Calculated properties

crystal; symmetry; case; theory; remark; result; expt.
aluminum(001)/polar orthorhombic hafnia-type zirconia(210); -; -; r2SCAN+rVV10 with HSE06 band edges; -; n-SBH 1.60 eV; Al on ZrO2: Schottky barrier for electrons = 1.6 eV (film, internal photoemission)
monoclinic CaAu(SeO3)2; C2/c; -; r2SCAN shifted to the HSE06 gap; -; "n(589 nm) at 22° from the a axis 1.85; refractive index n for 589 nm light polarised at 24° to the c axis 2.06; refractive index at 589 nm for light polarized along b 2.51"; -
MoPO4; P-1; -; r2SCAN+U; -; bulk modulus K 108 GPa; -
Ti4GeSi7; I212121; at 300 K; r2SCAN; -; "median phonon mean free path for heat conduction 100 nm; κ-weighted median phonon speed 4.4 km s⁻¹; median τ_ph (heat carriers) 16 ps"; -
monoclinic Rb3GdI6; C2; -; HSE06; -; "computed minimum direct band gap 4.40 eV; computed electronic band gap E_g with SOC included 3.92 eV"; -
tetragonal ordered CdTe0.25S0.75; I-42m; partner: Ag(001); r2SCAN+rVV10; -; "DFT (r2SCAN+rVV10) work of adhesion to the silver (001) surface 0.93 J/m^2; r2SCAN+rVV10 wetting ratio with Ag(001) 0.36"; -
SrWON2; P1; -; r2SCAN; -; static dielectric constant 48.3; -
hexagonal YPdSn; P-62m; -; r2SCAN; -; computed electronic band gap E_g with SOC included 0.00 eV; -
orthorhombic Hf3B4(001); Immm; Hf termination above B; r2SCAN; -; surface energy σ 2.10 J/m^2; -
BaCdSbF; P4/nmm; -; r2SCAN+rVV10; -; bulk modulus K 46 GPa; -
tetragonal ScNi2Cu4; I4/mmm; -; r2SCAN; -; electronic density of states at the Fermi level N(E_F) 0.49 per eV per atom; -
orthorhombic dineodymium trisulfide; -; calculated at 600 K; r2SCAN; -; "cubic anharmonic force as a percentage of the harmonic force at classical thermal displacements 22; percent of heat-carrying phonon scattering due to four-phonon processes 8; percentage of lattice thermal conductivity from wave-like tunnelling 18"; -
CoB; Pnma; -; r2SCAN; -; "average on-site IFC (Co) 254 N/m; average on-site IFC (B) 223 N/m"; -
4H-stannic selenide; -; -; r2SCAN and r2SCAN+rVV10; signs depend on the cell's orientation; "electronic part of the linear electro-optic coefficient r51 2.52 pm/V; electronic part of the linear electro-optic coefficient r13 1.93 pm/V; electronic part of the linear electro-optic coefficient r33 0.98 pm/V"; -
rhombohedral RhPt2Ge3; R-3c; -; r2SCAN; -; "L* (CIELAB colour) 79; a* 2; color parameter b* 1; metric chroma C*_ab 2"; -
triclinic C12H14Cl8N2Sb2; P-1; -; r2SCAN+rVV10; -; "computed minimum direct band gap 1.75 eV; computed electronic band gap E_g with SOC included 1.70 eV"; -